Calculated properties

When Na₃SbO (space group P2₁, No. 4) is calculated with r2SCAN+rVV10, the total magnetic moment is 0.00 μB/formula unit.
When HfTi₃N₄ (space group Cmmm, No. 65) is calculated with DFT-r2SCAN, the total magnetic moment is 0.00 μB/formula unit.